{"compound": "Pd₆Cu", "space_group": "C2/m", "method": "r²SCAN", "mean distance from the Cu site to its 12 nearest neighbours [Å]": 2.717}